| Crystal | Symmetry | Method | Result |
|---|---|---|---|
| AgCu2Sn | R3m | SevenNet-l3i5 (machine-learned potential) | unit cell volume (hexagonal axes) 391.7 Å³; number of atoms in the cell 24; volume per atom 16.32 Å³ |
| CuTiSn | P63mc | DFT (r2SCAN) | cell volume 100.7 Å³; number of formula units Z 2; volume per atom 16.78 Å³ |
| InB4N3P2 | Cm, no. 8 | SOGGA | cell volume V (20 atoms) 196.2 Å³ |
| cubic Laves phase UAl2 | - | CHGNet 0.3.0 (machine-learned potential) | unit cell volume 458.2 Å³; number of atoms in the cell 24; volume per atom 19.09 Å³ |